DFT results

| Formula | Symmetry | Theory | Result |
|---|---|---|---|
| cubic MgAl2Se4 | Fd-3m, No. 227 | r2SCAN+rVV10 | density ρ 4.24 g/cc; E_coh per atom 3.99 eV/atom |
| Li5Co3O8 | F222 | r2SCAN+U | density ρ 4.48 g/cc; E_hull (compound itself excluded from the hull) 41 meV/atom |
| orthorhombic RbNaFe2O4 | Ama2, No. 40 | GGA-PBE | density ρ 3.65 g/cc; E_hull (compound itself excluded from the hull) 52 meV/atom; E_coh per atom 4.49 eV/atom |
| tetragonal Sr2Mn3Bi2O2 | I4/mmm, No. 139 | r²SCAN | density ρ 7.00 g/cc; E_hull (compound itself excluded from the hull) 4 meV/atom; E_coh per atom 3.98 eV/atom; total density of states (TDOS) at E_F 0.18 per eV per atom |
| monoclinic lanthanum cobalt manganese oxide | - | GGA-PBE | density ρ 6.78 g/cc; E_hull (compound itself excluded from the hull) -7 meV/atom; E_coh per atom 6.06 eV/atom |
| tetragonal MoN2Cl4 | I4/m, No. 87 | r2SCAN+U+rVV10 | density ρ 2.81 g/cc; E_hull (compound itself excluded from the hull) 133 meV/atom |
| HfVF6 | Fm-3m | r2SCAN+U | density ρ 4.22 g/cc; E_hull (compound itself excluded from the hull) -1 meV/atom |
| double perovskite Sr2CoFeO6 | Fm-3m, No. 225 | r²SCAN | density ρ 5.78 g/cc; E_hull (compound itself excluded from the hull) 40 meV/atom; E_coh per atom 5.12 eV/atom; total density of states (TDOS) at E_F 0.32 per eV per atom |
| rhombohedral KLi2Sb | R-3m, No. 166 | r²SCAN | density ρ 2.60 g/cc; E_hull (compound itself excluded from the hull) 7 meV/atom; E_coh per atom 2.33 eV/atom |
| Sr3Co2FeO8 | Pmc21 | r2SCAN+U | density ρ 5.25 g/cc; E_hull (compound itself excluded from the hull) 55 meV/atom |
| trigonal Mn2Ni2Sb | P3m1, No. 156 | r²SCAN | density ρ 7.59 g/cc; E_hull (compound itself excluded from the hull) 100 meV/atom; E_coh per atom 3.91 eV/atom; total density of states (TDOS) at E_F 0.22 per eV per atom |
| tetragonal YRhSi | P4/nmm, No. 129 | r2SCAN+rVV10 | density ρ 6.54 g/cc; E_coh per atom 6.06 eV/atom; total density of states (TDOS) at E_F 0.418 per eV per atom |
| monoclinic AuO | C2/m, No. 12 | r2SCAN+rVV10 | density ρ 11.86 g/cc; E_hull (compound itself excluded from the hull) 63 meV/atom; E_coh per atom 3.41 eV/atom |
| tetragonal RhTaO4 | I41md, No. 109 | r²SCAN | density ρ 8.58 g/cc; E_coh per atom 6.31 eV/atom |
| rhombohedral Cs3Ag3As2 | R-3m, No. 166 | GGA-PBEsol | density ρ 5.71 g/cc |
| Sr(SCN)2 | C2/c | r²SCAN | density ρ 2.48 g/cc; E_hull (compound itself excluded from the hull) 189 meV/atom; E_coh per atom 5.16 eV/atom |